With PBEsol, we obtain for Y₄Au₄SiGe₃ (space group Cm, no. 8) (remark: doubtful: the average over energy may be far from the value at the Fermi level itself, and can even change the other way) a N(E) within ~0.4 eV of EF of 0.358 states/eV per atom. Calculations on the barium aluminum gallium oxide Ba₆AlGaO₁₀ (space group I-42m, no. 121) with HSE06 yield a N(E) within ~0.4 eV of EF of 0.634 states/eV per atom and an energy of mixing ΔE_mix (reference states: Ba₃AlO₅ and Ba₃GaO₅, both in space group I4/mcm) of 0.375 meV per atom. Calculations on a neutral Pt vacancy in YPtSi (space group Pnma) (24-atom cell) with SOGGA yield a N(E) within ~0.4 eV of EF of 0.447 states/eV per atom. With r²SCAN-L, we obtain for W substituting for Ta (16-fold site) in Ta3Nb3Co7 (space group R3m) (1 in 12) a N(E) within ~0.4 eV of EF of 1.218 states/eV per atom. Calculations on a neutral Sn-site vacancy (VSn) in Ni₃InSn₂ intermetallic (space group P6/mmm, no. 191) (36-atom cell) with PBEsol yield a N(E) within ~0.4 eV of EF of 0.471 states/eV per atom. With PBEsol, we obtain for a neutral W vacancy (next to 9 Al and 3 Cu) in W2AgCuAl8 (space group P312) (36-atom cell) a N(E) within ~0.4 eV of EF of 0.480 states/eV per atom. With HSE06, we obtain for Ta₂RhAu₃ intermetallic (space group Pm, no. 6) a N(E) within ~0.4 eV of EF of 0.480 states/eV per atom and an energy of mixing ΔE_mix (reference states: TaRh₂ and TaAu₂, both in space group Cmcm) of 37.99 meV per atom. With HSE06, we obtain for Ag6Zn6Sn (space group C2/m) a N(E) within ~0.4 eV of EF of 0.229 states/eV per atom. Calculations on TaNb₂Au₆Pb₃ intermetallic (space group Cmmm, no. 65) (on the lattice of TaNb2Au6Ga3) with LDA yield a N(E) within ~0.4 eV of EF of 0.485 states/eV per atom. Calculations on a Co-for-Ni substitution (CoNi) in NiSeS (space group P2₁3, no. 198) (1 in 8) with MVS (remark: doubtful: the average over energy may be far from the value at the Fermi level itself, and can even change the other way) yield a N(E) within ~0.4 eV of EF of 0.723 states/eV per atom. With r2SCAN, we obtain for Ge₅Si₅C₂ (space group Cm, no. 8) (+0.8% uniaxial strain along [010]) a N(E) within ~0.4 eV of EF of 0.104 states/eV per atom, a strain energy Es of 0.456 meV per atom and a longitudinal stress in uniaxial tension (+) or compression (−) of 1.223 GPa. With PBEsol, we obtain for YCo₃NiSn intermetallic (space group P2/m, no. 10) a N(E) within ~0.4 eV of EF of 1.302 states/eV per atom, a spin polarization ratio near the Fermi energy of -42.12 %, an arithmetic mean of the Voigt and Reuss shear moduli of 67.89 GPa, a VRH Young's modulus of 175.0 GPa, an ω_max(Γ) of the simulation cell of 314.0 cm-1 and a maximum local spin moment of 0.943 Bohr magnetons. Calculations on HfZr₂Cu intermetallic (space group P4/mmm, no. 123) with rev-vdW-DF2 yield a N(E) within ~0.4 eV of EF of 0.885 states/eV per atom. With r²SCAN+rVV10, we obtain for a P-for-As substitution (PAs) (site 1 of 2) in Sc₈GeAs₅ (space group I-4, no. 82) (1 in 10) a N(E) within ~0.4 eV of EF of 0.843 states/eV per atom. Calculations on an Os-for-Fe substitution (OsFe) in delta-FeAl₃Si₂ (space group Pbcn, no. 60) (1 in 4) with PBEsol yield a N(E) within ~0.4 eV of EF of 0.259 states/eV per atom. Calculations on BaMg4Ge3 (space group P4/mmm) with PBEsol yield a N(E) within ~0.4 eV of EF of 0.189 states/eV per atom. With HSE06, we obtain for B2Al4N3As3 (space group P3m1) a N(E) within ~0.4 eV of EF of 0.149 states/eV per atom. With PBEsol, we obtain for a Si-for-B substitution (SiB) (site 4 of 4) in AlB₂P₃ (space group P3m1, no. 156) (8.33% Si) a N(E) within ~0.4 eV of EF of 0.172 states/eV per atom. With BLYP, we obtain for a Sb-for-As substitution (SbAs) (5-fold site) in HfZrGe₂As₂ (space group P4mm, no. 99) (1 in 8) a N(E) within ~0.4 eV of EF of 0.346 states/eV per atom. With r²SCAN+rVV10, we obtain for NbCo₄Au intermetallic (space group F-43m, no. 216) a N(E) within ~0.4 eV of EF of 0.995 states/eV per atom, a spin polarization ratio near the Fermi energy of -52.78 % and a maximum local spin moment of 1.815 Bohr magnetons. With r2SCAN, we obtain for HfMo₂Si₃C₆ (space group P3m1, no. 156) a N(E) within ~0.4 eV of EF of 0.299 states/eV per atom. With PBEsol, we obtain for the calcium molybdenum oxide Ca₂MoO₄ (space group Cmce, no. 64) (at 8 GPa) a N(E) within ~0.4 eV of EF of 0.311 states/eV per atom. With HSEsol, we obtain for a Pd-for-Pt substitution (PdPt) in NbMo₅Pt₂ intermetallic (space group P-4m2, no. 115) (1 in 8) a N(E) within ~0.4 eV of EF of 0.721 states/eV per atom. Calculations on Ta2MnPd9 (space group I4/mmm) with r2SCAN (remark: not the ground state) yield a N(E) within ~0.4 eV of EF of 0.489 states/eV per atom, a spin polarization ratio near the Fermi energy of 6.96 % and a maximum local spin moment of 4.426 Bohr magnetons.